r²SCAN predicts that orthorhombic Sr3RhGe3 in Cmcm has an interband ε2 (3 eV) of 10 and an interband ε2 (5 eV) of 6.4. r²SCAN+U gives monoclinic CuTi2O2(PO4)2 in P2_1/c (remark: the magnetic order is undecided) a largest atomic moment of 0.70 μB, a magnetisation of 0.07 T and a lead of parallel spins over the best other order of -1 meV per magnetic atom. r²SCAN+rVV10 gives orthorhombic Sr2ScGeSe5 in Cmc2_1 an electrons per atom (filled shells, Sc 3d) of 1.6, an electrons per atom (filled shells, Ge 4s) of 1.5, a band centre from the Fermi level (filled shells, Ge 4s) of -9.29 eV, an electrons per atom (filled shells, Ge 4p) of 2.2, an electrons per atom (filled shells, Se 4p) of 4.9 and a band centre from the Fermi level (filled shells, Se 4p) of -3.57 eV. PET-MAD-S 1.6 (machine-learned potential) predicts that monoclinic Ba2Mn2Rh2As3P in C2 (at 4.5 GPa) has a volume of 20 Å³/atom. r²SCAN predicts that tetragonal Ti2NbAuN in P4/mmm has a net magnetic moment of 0.1 μB/atom. GGA-PBEsol predicts that rhombohedral Mo6Al7 in R-3m has a density of states within about 0.4 eV of the Fermi level of 0.565 states/eV per atom, a shear modulus (Hill average) of 103.3 GPa, a Young's modulus (Hill average) of 260.4 GPa, an elastic constant C11 of 332.0 GPa, an elastic constant C12 of 101.8 GPa and an elastic constant C13 of 96.30 GPa. GGA-PBEsol gives orthorhombic CoPt in Pmma a plasma energy (carriers by spin, majority) of 5.0 eV, a states at Fermi level (carriers by spin, majority) of 0.23 per eV per atom, an electron phonon coupling lambda (carriers by spin, majority) of 0.18, a transport electron phonon coupling (carriers by spin, majority) of 0.15, a plasma energy (carriers by spin, minority) of 3.8 eV and a states at Fermi level (carriers by spin, minority) of 0.86 per eV per atom. r²SCAN+rVV10 gives the cubic SnF3(110)/orthorhombic FeSe2(010) interface a work of separation of 0.510 J/m², a shortest distance across of 1.88 Å and an interface dipole of 1.86 eV.